Computed values

HSE06+D3(BJ) run on Bi3SbS2Se4 (space group Pm) finished: cell volume V (Z = 1) = 259.6 Å³
r²SCAN run on Bi2SrF8 (space group C2/m) finished: volume of the unit cell (Z = 2) = 315.0 Å³
vdW-DF3-opt2 run on Pb2TeBr2 (space group R-3m) finished: cell volume V (hexagonal axes, Z = 3) = 522.2 Å³
BKS (force field) run on SiO2 (space group C2) finished: cell volume (24 atoms) = 423.3 Å³, volume per atom = 17.64 Å³